* Gd4SnPTe2 [Cmmm], P2/m ordering, 62% unlike pairs: HSE (remark: doubtful: it includes the strain energy of another functional's geometry) energy relative to the P2/m order with 46% unlike pairs 53.74 meV/atom